{"compound": "CuFeS2", "space_group": "I-42d", "system": "(101) surface, ending in half a plane of S over Fe, S and Cu", "method": "DFT-r2SCAN", "height of occupied surface states above the valence-band maximum (VBM) [eV]": 0.12, "azimuthally averaged tensile surface stress [N/m]": -0.2}
{"compound": "BNaS2(10-11) surface", "space_group": "R-3c", "system": "S termination above BS", "method": "DFT-r2SCAN", "height of occupied surface states above the valence-band maximum (VBM) [eV]": 0.25, "azimuthally averaged tensile surface stress [N/m]": -0.1}
{"compound": "BaC2(111) surface", "space_group": "C2/c", "system": "C termination above Ba", "method": "DFT-r2SCAN", "height of occupied surface states above the valence-band maximum (VBM) [eV]": 0.28, "azimuthally averaged tensile surface stress [N/m]": 0.2}
{"compound": "KAgF4", "space_group": "I4/mcm", "system": "(001) surface, ending in half a plane of Ag over 2 F", "method": "DFT-r2SCAN", "height of occupied surface states above the valence-band maximum (VBM) [eV]": 0.41, "azimuthally averaged tensile surface stress [N/m]": -1.1}
{"compound": "Rh2O3(III)-type In2O3(011) surface", "system": "half a plane of O termination above In (out of In2O), InO (out of In2O), half a plane of O and In", "method": "DFT-r2SCAN", "height of occupied surface states above the valence-band maximum (VBM) [eV]": 0.36, "azimuthally averaged tensile surface stress [N/m]": -0.3}
{"compound": "O3SiV(010) surface", "space_group": "C2/c", "system": "VO2 termination above VSi2O2", "method": "r²SCAN+U", "height of occupied surface states above the valence-band maximum (VBM) [eV]": 0.19, "unoccupied surface-state depth (Ec − Ess) [eV]": 0.94, "azimuthally averaged tensile surface stress [N/m]": 0.9}
{"compound": "itsiite (B2Ba2CaO14Si4)", "system": "(101)-oriented surface, SiO termination above O", "method": "DFT-r2SCAN", "height of occupied surface states above the valence-band maximum (VBM) [eV]": 1.43, "unoccupied surface-state depth (Ec − Ess) [eV]": 1.27, "azimuthally averaged tensile surface stress [N/m]": 0.7}
{"compound": "AlC4LiN8Sr2(001) surface", "space_group": "C2/c", "system": "half a plane of N termination above C", "method": "DFT-r2SCAN", "height of occupied surface states above the valence-band maximum (VBM) [eV]": 0.19, "azimuthally averaged tensile surface stress [N/m]": 0.8}